DFT results

Q: What does DFT-LDA give for BiGa3GeTe7 (P3m1, trigonal)?
A: The cell volume V (12 atoms) is 321.8 Å³ and the volume per atom is 26.81 Å³.

Q: What does r²SCAN+rVV10 give for NiSb2Te5 (P-3m1)?
A: The cell volume V is 2061 Å³ and the number of atoms in the cell is 72.

Q: What does r²SCAN give for La3Mg (Pm-3m, cubic)?
A: The cell volume V (4 atoms) is 135.4 Å³ and the volume per atom is 33.86 Å³.

Q: What does r²SCAN+rVV10 give for Y4TiSb5 (I4/m)?
A: The cell volume V (20 atoms) is 561.8 Å³.

Task: estimate the PET-MAD-S 1.6 (machine-learned potential) result for magnesium selenide (R3m, rhombohedral).
Answer: cell volume V (hexagonal axes, Z = 9) 475.1 Å³

Task: estimate the r²SCAN result for VF4 (P21/c).
Answer: cell volume V 127.6 Å³, number of formula units Z 2 and volume per atom 12.76 Å³

Q: What does SevenNet-l3i5 (machine-learned potential) give for tantalum pentoxide (Pmmn, orthorhombic)?
A: The cell volume V (14 atoms) is 198.3 Å³ and the volume per atom is 14.17 Å³.

Task: estimate the PBE+U result for Ba2Fe3O5 (P2/m, monoclinic).
Answer: cell volume V 161.9 Å³ and number of atoms in the cell 10

Task: estimate the GGA-PBE result for N7Nb2Ti5 (C2/m, monoclinic).
Answer: cell volume V (Z = 2) 278.4 Å³

Task: estimate the GGA-PBEsol result for Sr2TiZrO6 (P4/mmm).
Answer: cell volume V 129.9 Å³ and number of formula units Z 1

Task: estimate the r²SCAN+rVV10 result for BiIn3Te6 (P21/m).
Answer: cell volume V 2210 Å³ and number of atoms in the cell 60

Q: What does r²SCAN give for Cu3MgS8 (C2/m, monoclinic)?
A: The cell volume V (24 atoms) is 411.4 Å³ and the volume per atom is 17.14 Å³.

Task: estimate the HSE result for PbRh2S6 (P-31m).
Answer: cell volume V 171.6 Å³ and number of atoms in the cell 9

Task: estimate the PET-OMat-S (machine-learned potential) result for CNNb2Ti4 (P-3m1, trigonal).
Answer: cell volume V 114.3 Å³ and number of atoms in the cell 8

Q: What does GGA-PBEsol give for Mg2O6TiZr (P4/mmm, tetragonal)?
A: The cell volume V is 122.6 Å³ and the number of formula units Z is 1.

Q: What does r²SCAN give for AuNa4Pu3S8 (C2/m, monoclinic)?
A: The cell volume V is 741.1 Å³ and the number of atoms in the cell is 32.

Q: What does GGA-PBEsol give for MgZn4S4Se (R3m)?
A: The cell volume V (hexagonal axes) is 614.7 Å³ and the number of formula units Z is 3.

Q: What does HSEsol give for Ca2ZnN2 (I4/mmm)?
A: The cell volume V (10 atoms) is 156.2 Å³.

Task: estimate the GGA-PBEsol result for MoPd12 (Im-3, cubic).
Answer: cell volume V 392.6 Å³ and number of formula units Z 2

Task: estimate the r²SCAN+U+rVV10 result for Cd2Cl9CuRb3 (C2/m, monoclinic).
Answer: cell volume V 785.1 Å³, number of formula units Z 2 and volume per atom 26.17 Å³

Task: estimate the r²SCAN result for Se2TeZr3 (R32, rhombohedral).
Answer: cell volume V (hexagonal axes, 18 atoms) 388.3 Å³

Task: estimate the r²SCAN result for CaSe3Zn2 (Cc, monoclinic).
Answer: cell volume V (Z = 4) 630.7 Å³ and volume per atom 26.28 Å³

Task: estimate the MACE-MPA-0 (machine-learned potential) result for Li4Zr2SiGeO10 (P-4m2).
Answer: cell volume V 208.9 Å³ and number of atoms in the cell 18

Task: estimate the PET-OMat-S (machine-learned potential) result for alpha-diplatinum silicide.
Answer: cell volume V 94.46 Å³ and number of atoms in the cell 6